Calculations on Ag2Te in P-3m1, no. 164 with r2SCAN+rVV10 yield a states at Fermi level with spin-orbit coupling of 0.003 per eV per atom.

With r2SCAN with HSE06 band edges, we obtain for K_Ba in Ba2InGaO5 in Imma, no. 74 (remark: further charges may be stable) an emission width at 300 K (electron capture at charge 0) of 0.54 eV.

Calculations on CaMg5Ag2 in Immm, no. 71 with r2SCAN yield an absorption of a small sphere in water (400 to 700 nm) of 17 μm²/μm³ and an absorption of a small sphere in water (700 to 1350 nm) of 2.5 μm²/μm³.

Calculations on Bi2O2(SO4) in C2/c with r2SCAN yield a density of 7.68 g/cm³, an energy above competing phases of -44 meV/atom and a cohesive energy of 4.21 eV/atom.

Calculations on a (20-25)-oriented surface of Sc2MoAl3 in R-3m, no. 166 with r2SCAN yield a surface energy of 1.92 J/m².

With r2SCAN+rVV10 with HSE06 band edges, we obtain for a P-62m Pd2Si(10-10)/Pmn2_1 Cu2HgSiSe4(110) Schottky contact (remark: this method failed a lab check: a barrier's change between two metals on one substrate) an electron barrier of 0.42 eV and a hole barrier of 0.62 eV.

Calculations on Ba3YFe2O9 in P-3m1, no. 164 with r2SCAN+U yield an electrons per atom (filled shells, Ba 5p) of 5.9, a band centre from the Fermi level (filled shells, Ba 5p) of -10.38 eV, an electrons per atom (filled shells, Y 4d) of 1.4, a band centre from the Fermi level (filled shells, Y 4d) of -2.87 eV, an electrons per atom (filled shells, Fe 3d) of 5.6 and a band centre from the Fermi level (filled shells, Fe 3d) of -5.68 eV.

Calculations on SiI3At in Pmn2_1, no. 31 with PET-MAD-S 1.6+D3(BJ) (machine-learned potential) yield a volume of 43.3 Å³ per atom.